Computed values

Au$_4$MnSe$_4$ in #121 was studied in r2SCAN+rVV10, where its volume of the unit cell equals 418.5 Å³ and its number of formula units Z equals 2. Zr2PdAl3 in R-3m was studied in HISS, where its volume of the unit cell (hexagonal axes) equals 310.3 Å³, its number of atoms in the cell equals 18 and its volume per atom equals 17.24 Å³.